Calculated properties

compound & space group & theory & highest polar longitudinal frequency [cm-1] \\
\hline
SbOF & Pbca & r²SCAN and r²SCAN+rVV10 & 697 \\
BiSrBaSbO6 & No. 2 & r2SCAN meta-GGA & 659 \\
CsGaS3 & P21/c & r²SCAN and r²SCAN+rVV10 & 490 \\
Ga2SrB2O7 & No. 63 & r2SCAN meta-GGA & 1449 \\
NiP4O11 & No. 2 & r²SCAN+U and HSE06 & 1382 \\
ScLuO3 & No. 185 & r2SCAN meta-GGA & 709 \\
RhInSr3O6 & No. 167 & r2SCAN meta-GGA & 601 \\
Sr3O2(AsO4) & Cmc21 & r²SCAN and HSE06 & 827 \\